Computed values

Q: What does r2SCAN with HSE06 band edges give for a V_O center in PbZrO4 [I41/a, #88] (in equilibrium with the competing phases the host would decompose into) (remark: further charges may be stable)?
A: The E_f(q = +2, E_F = E_VBM) is -2.88 eV, the E_f(q = +1, E_F = E_VBM) is -0.48 eV and the E_f(q = 0, E_F = E_VBM) is 1.31 eV.

Q: What does r2SCAN with HSE06 band edges give for N on O's site in Li3NbO4 [I-43m] (site 8c at 0.11 0.11 0.11, in the growth that favours it most) (remark: further charges may be stable)?
A: The E_f(q = +3, E_F = E_VBM) is -2.21 eV, the E_f(q = +1, E_F = E_VBM) is 0.98 eV, the E_f(q = 0, E_F = E_VBM) is 2.40 eV and the E_f(q = -1, E_F = E_VBM) is 4.42 eV.

Q: What does r2SCAN+rVV10 with HSE06 band edges give for a Br_Se center in Te2Se [P63mc, #186] (growth conditions giving the lowest defect formation energy)?
A: The E_f(q = +1, E_F = E_VBM) is 0.06 eV, the E_f(q = 0, E_F = E_VBM) is 0.86 eV and the E_f(q = -1, E_F = E_VBM) is 2.00 eV.

Task: estimate the r2SCAN with HSE06 band edges result for a H_i center in dicalcium germanate (Ca2GeO4) [Pnma, #62] (growth conditions giving the lowest defect formation energy).
Answer: E_f(q = +1, E_F = E_VBM) -2.06 eV and E_f(q = -1, E_F = E_VBM) 5.91 eV

Q: What does r2SCAN with HSE06 band edges give for a V_S center in alpha-sodium metathioantimonite (growth conditions giving the lowest defect formation energy)?
A: The E_f(q = +2, E_F = E_VBM) is 0.20 eV, the E_f(q = +1, E_F = E_VBM) is 0.54 eV and the E_f(q = 0, E_F = E_VBM) is 0.83 eV.

Q: What does r2SCAN with HSE06 band edges give for a Cl_O center in Zn2BeO3 [Imm2, #44] (2b (0 0.5 0.3), allowed μ_i giving the lowest defect E_form) (remark: further charges may be stable)?
A: The E_f(q = +1, E_F = E_VBM) is -1.47 eV and the E_f(q = 0, E_F = E_VBM) is 2.05 eV.

Task: estimate the r2SCAN+rVV10 with HSE06 band edges result for a Bi_In center in BiInTeS2 [P21/m, #11] (growth conditions giving the lowest defect formation energy) (remark: further charges may be stable).
Answer: E_f(q = +2, E_F = E_VBM) -0.83 eV, E_f(q = +1, E_F = E_VBM) 0.07 eV and E_f(q = 0, E_F = E_VBM) 0.44 eV

Task: estimate the r2SCAN with HSE06 band edges result for a Cl_O center in CaY2O4 [Cmcm, #63] (8f site at (0, 0.27, 0.61), most favorable growth conditions for the defect) (remark: further charges may be stable).
Answer: E_f(q = +1, E_F = E_VBM) -2.93 eV

Task: estimate the r2SCAN+rVV10 with HSE06 band edges result for O on N's site in C4H6N8S2 [P21/c] (site 4e at 0.07 0.72 0.49, in equilibrium with the phases into which the crystal would decompose).
Answer: E_f(q = +1, E_F = E_VBM) -0.58 eV, E_f(q = 0, E_F = E_VBM) 0.23 eV and E_f(q = -1, E_F = E_VBM) 3.16 eV

Task: estimate the r2SCAN with HSE06 band edges result for a Mg_Al center in ScAlTeO6 [P-31c, #163] (growth conditions giving the lowest defect formation energy) (remark: further charges may be stable).
Answer: E_f(q = 0, E_F = E_VBM) 1.98 eV and E_f(q = -1, E_F = E_VBM) 3.19 eV

Task: estimate the r2SCAN with HSE06 band edges result for Cr on Y's site in RbYO2 [R-3m] (in the growth that favours it most).
Answer: E_f(q = +3, E_F = E_VBM) -3.05 eV, E_f(q = +2, E_F = E_VBM) -2.13 eV, E_f(q = +1, E_F = E_VBM) -0.74 eV, E_f(q = 0, E_F = E_VBM) 1.16 eV and E_f(q = -1, E_F = E_VBM) 5.45 eV

Task: estimate the r2SCAN with HSE06 band edges result for a Mg_i center in collinsite (Ca2Mg(PO4)2·2H2O) (growth conditions giving the lowest defect formation energy) (remark: further charges may be stable).
Answer: E_f(q = +2, E_F = E_VBM) -2.32 eV, E_f(q = +1, E_F = E_VBM) 2.73 eV and E_f(q = 0, E_F = E_VBM) 5.81 eV

Task: estimate the r2SCAN with HSE06 band edges result for a Li_Zn center in LaZnPO [P4/nmm, #129] (growth conditions giving the lowest defect formation energy).
Answer: E_f(q = 0, E_F = E_VBM) 0.39 eV and E_f(q = -1, E_F = E_VBM) 0.41 eV

Task: estimate the r2SCAN with HSE06 band edges result for a B_Al center in BaAl2O(BO3)2 [R32, #155] (growth conditions giving the lowest defect formation energy) (remark: further charges may be stable).
Answer: E_f(q = 0, E_F = E_VBM) 1.09 eV, E_f(q = -1, E_F = E_VBM) 7.63 eV and E_f(q = -2, E_F = E_VBM) 13.92 eV

Q: What does r2SCAN+rVV10 with HSE06 band edges give for an Ag_Cd center in CsNiCl3-type cesium cadmium tribromide (growth conditions giving the lowest defect formation energy)?
A: The E_f(q = +1, E_F = E_VBM) is 0.52 eV, the E_f(q = 0, E_F = E_VBM) is 1.11 eV, the E_f(q = -1, E_F = E_VBM) is 2.46 eV, the E_f(q = -2, E_F = E_VBM) is 6.85 eV and the E_f(q = -3, E_F = E_VBM) is 10.83 eV.

Task: estimate the r2SCAN with HSE06 band edges result for a S_N center in Mg4ZrN4 [P-1, #2] (most favourable growth environment for this defect, position 2i, (x, y, z) = (0.35, 0.34, 0.49)).
Answer: E_f(q = +1, E_F = E_VBM) -1.16 eV and E_f(q = 0, E_F = E_VBM) 1.22 eV

Task: estimate the r2SCAN with HSE06 band edges result for a Mn_Sc center in YSc3O6 [Ia-3, #206] (growth conditions giving the lowest defect formation energy) (remark: further charges may be stable).
Answer: E_f(q = +2, E_F = E_VBM) -2.00 eV and E_f(q = -1, E_F = E_VBM) 3.62 eV

Q: What does r2SCAN with HSE06 band edges give for a Ba_Cs center in CsK2Ho(PO4)2 [P-3m1, #164] (growth conditions giving the lowest defect formation energy)?
A: The E_f(q = +1, E_F = E_VBM) is -2.93 eV, the E_f(q = 0, E_F = E_VBM) is 2.33 eV and the E_f(q = -1, E_F = E_VBM) is 8.57 eV.

Task: estimate the r2SCAN with HSE06 band edges result for a N_S center in monoclinic copper germanium sulphide [Cc, #9] (Wyckoff 4a (0.38, 0.08, 0.13), at the chemical potential limit that most favors the defect).
Answer: E_f(q = 0, E_F = E_VBM) 2.42 eV and E_f(q = -1, E_F = E_VBM) 2.48 eV

Q: What does r2SCAN with HSE06 band edges give for a Ge_As center in zinc diarsenide (ZnAs2) [P43212, #96] (8b (0.17 0.69 0.45), allowed μ_i giving the lowest defect E_form) (remark: further charges may be stable)?
A: The E_f(q = 0, E_F = E_VBM) is 1.14 eV and the E_f(q = -1, E_F = E_VBM) is 1.63 eV.

Task: estimate the r2SCAN with HSE06 band edges result for a N_Te center in SrCuTeF [P4/nmm, #129] (growth conditions giving the lowest defect formation energy).
Answer: E_f(q = +1, E_F = E_VBM) 4.06 eV, E_f(q = 0, E_F = E_VBM) 3.92 eV and E_f(q = -1, E_F = E_VBM) 4.61 eV

Task: estimate the r2SCAN+rVV10 with HSE06 band edges result for a Rb_Cd center in rubidium cadmium trichloride (RbCdCl3) [Pnma, #62] (growth conditions giving the lowest defect formation energy) (remark: further charges may be stable).
Answer: E_f(q = +2, E_F = E_VBM) 1.97 eV, E_f(q = +1, E_F = E_VBM) 2.32 eV, E_f(q = 0, E_F = E_VBM) 1.76 eV and E_f(q = -1, E_F = E_VBM) 3.54 eV

Task: estimate the r2SCAN with HSE06 band edges result for Mg vacancy in MgGaF5 [C2221] (in the growth that favours it most).
Answer: E_f(q = 0, E_F = E_VBM) 4.38 eV and E_f(q = -2, E_F = E_VBM) 9.51 eV

Q: What does r2SCAN with HSE06 band edges give for a P_i center in zirconium oxide (ZrO2) [Pca21, #29] (growth conditions giving the lowest defect formation energy)?
A: The E_f(q = -2, E_F = E_VBM) is 14.37 eV.